First-principles data

r2SCAN run on ZrNbAl6 in P4/mmm, #123 finished: cell volume (8 atoms) = 132.7 Å³
r2SCAN run on NaTiSe4 in P21/c, #14 finished: cell volume = 1193 Å³, number of formula units Z = 8, volume per atom = 24.85 Å³